Computed values

## Rb2KPdCl5F in Cm, no. 8
r2SCAN meta-GGA results
volume of the conventional unit cell: 547.0 Å³
number of atoms in the cell: 20
volume per atom: 27.35 Å³

## thallium cobalt fluoride (TlCoF5) in C2/c, no. 15
r2SCAN+U results
conventional cell volume: 403.5 Å³
number of formula units Z: 4
volume per atom: 14.41 Å³

## Ag-Cu-Al compound AgCu2Al in Pmmn, no. 59
PET-OMat-S (machine-learned potential) results
conventional cell volume: 111.6 Å³
number of formula units Z: 2
volume per atom: 13.95 Å³

## tin silicide (Sn3Si5) in R3m, no. 160
DFT (PBEsol) results
cell volume (hexagonal axes): 602.4 Å³
number of atoms in the cell: 24

## ThNi2 in P6/mmm
DFT (PBE) results
unit cell volume (3 atoms): 55.32 Å³
volume per atom: 18.44 Å³

## lutetium iridium antimonide (Lu4Ir2Sb3) in P-3m1, no. 164
r2SCAN meta-GGA results
volume of the conventional unit cell (9 atoms): 227.3 Å³
volume per atom: 25.26 Å³

## yttrium osmium silicide (YOsSi) in P-62m, no. 189
r2SCAN meta-GGA results
unit cell volume: 157.6 Å³
number of atoms in the cell: 9
volume per atom: 17.51 Å³

## Pt-Au-Sn compound PtAuSn4 in P4/mmm, no. 123
rVV10 results
volume of the unit cell: 154.1 Å³
number of formula units Z: 1

## hcp Na
DFT (PBEsol) results
unit cell volume (2 atoms): 72.71 Å³

## type-II clathrate Na3Si17
BEEF-vdW results
volume of the unit cell (Z = 8): 3219 Å³

## Fe-Co-Ni compound Fe2Co2Ni in R3m, no. 160
DFT (PBEsol) results
unit cell volume (hexagonal axes, 15 atoms): 160.8 Å³
volume per atom: 10.72 Å³

## potassium thallium chloride (KTlCl2) in P-3m1, no. 164
DFT-LDA results
volume of the unit cell: 116.0 Å³
number of atoms in the cell: 4